DFT results

At the r2SCAN+rVV10 level, bismuthinite (bismuth sulfide) shows a unit cell volume (Z = 4) of 501.8 Å³.
According to PET-OMat-S (machine-learned potential), the cobalt copper nickel silicide CoCuNiSi3 (space group R3m) has a unit cell volume (hexagonal axes, Z = 3) of 237.3 Å³.
According to r²SCAN, the cesium lithium aluminum chloride Cs2LiAlCl6 (space group Fm-3m) has a unit cell volume of 1030 Å³, a number of atoms in the cell of 40 and a volume per atom of 25.76 Å³.
At the PET-OMat-S (machine-learned potential) level, the Zr-Au-Ga compound ZrAuGa (space group P63mc) shows a unit cell volume of 113.3 Å³ and a number of atoms in the cell of 6.
According to GGA-PBEsol, BaHfSb2 (space group C2/m) has a unit cell volume of 247.0 Å³ and a number of atoms in the cell of 8.
According to r²SCAN, the Mo-Au compound Mo3Au (space group Pm-3n) has a unit cell volume (Z = 2) of 127.2 Å³ and a volume per atom of 15.89 Å³.
At the GGA-PBEsol level, Ag2Sr2PAs (space group P-6m2) shows a unit cell volume of 139.8 Å³ and a number of formula units Z of 1.
At the HSE12s+SOC level, the hafnium tungsten nitride HfW2N (space group P4/nmm) shows a unit cell volume of 110.3 Å³ and a number of formula units Z of 2.